Compound & Symmetry & System & Theory & Cell parameter a [angstrom] & Lattice parameter b [angstrom] & Unit cell dimension c [angstrom] & Mean dopant-site bond length (CN = 4) [angstrom] & Volume change per atom [%] \\
\hline
TeO$_{2}$ (tellurium(IV) oxide) & No. 19 & Mn at the Te position, 1-in-8 replacement & r2SCAN & 4.385 & 4.956 & 8.610 & 1.785 & -0.655 \\